First-principles data

Crystal & Symmetry & System & Functional & Median free path ℓ of the phonons that carry heat [nm] & κ-weighted median phonon speed [km/s] & Median relaxation time of heat-carrying phonons [ps] \\
\hline
tetragonal Tb₂O(SeO₃)₂ & #138 & temperature: 300 K & r2SCAN meta-GGA & 25 & 2.6 & 9.6 \\
orthorhombic BaCu₂CoSe₄ & #40 & temperature: 300 K & r2SCAN meta-GGA & 26 & 1.5 & 14 \\
rhombohedral InAl(BO₃)₂ & #148 & temperature: 300 K & r2SCAN meta-GGA & 73 & 4.2 & 15 \\
perovskite holmium orthochromite & - & temperature: 300 K & r²SCAN+U & 91 & 3.1 & 26 \\
rhombohedral BaV(SO₄)₂ & #148 & temperature: 600 K & r²SCAN+U & 8.9 & 2.7 & 3.0 \\
cubic Ba₂ScAsO₆ & #225 & temperature: 600 K & r2SCAN meta-GGA & 31 & 3.5 & 8.2 \\
tetragonal La₂MnCuAs₂O₂ & #115 & temperature: 300 K & r2SCAN meta-GGA & 24 & 2.3 & 12 \\
triclinic Cs₄Ga₂Se₅ & #2 & temperature: 300 K & r²SCAN+rVV10 & 11 & 1.4 & 7.0 \\
monoclinic YSbSe₃ & #11 & temperature: 300 K & r²SCAN+rVV10 & 42 & 1.8 & 20 \\
HgI2-type zinc(II) chloride & - & temperature: 300 K & r²SCAN+rVV10 & 9.8 & 2.1 & 4.0 \\
monoclinic La₂Cl₅ & #11 & temperature: 600 K & r²SCAN+rVV10 & 14 & 2.0 & 5.6 \\
tetragonal Ag₂AlBO₄ & #82 & temperature: 600 K & r2SCAN meta-GGA & 0.92 & 2.3 & 0.45 \\
NiSO4 & Cmcm & at 300 K & r²SCAN+U & 27 & 3.5 & 7.7 \\
cubic Y₃Au₃Sb₄ & #220 & temperature: 300 K & r2SCAN meta-GGA & 48 & 1.9 & 25 \\
monoclinic Rb₂Gd₄Cu₄S₉ & #12 & temperature: 300 K & r2SCAN meta-GGA & 23 & 2.3 & 10 \\
tetragonal KLiSe & #129 & temperature: 300 K & r2SCAN meta-GGA & 15 & 2.1 & 6.9 \\
ZnInRhO4 & Imma & at 600 K & r2SCAN meta-GGA & 59 & 2.8 & 18 \\
orthorhombic CaGa₂Te₄ & #66 & temperature: 300 K & r²SCAN+rVV10 & 21 & 1.8 & 11 \\
tetragonal ZnMnSnO₄ & #91 & temperature: 600 K & r²SCAN+U & 44 & 3.1 & 11 \\
monoclinic RbZn(HSeO₃)₂Br & #13 & temperature: 300 K & r2SCAN meta-GGA & 12 & 1.7 & 6.6 \\
orthorhombic PbO₂ (plumbic oxide) & #62 & temperature: 300 K & r2SCAN meta-GGA & 18 & 2.2 & 8.6 \\
pyrochlore erbium stannate & - & temperature: 300 K & r2SCAN meta-GGA & 52 & 3.3 & 11 \\
orthorhombic Gd₂SnS₅ & #55 & temperature: 600 K & r2SCAN meta-GGA & 10 & 2.3 & 4.4 \\
CaAsP & Pm & at 300 K & r2SCAN meta-GGA & 24 & 2.6 & 8.1 \\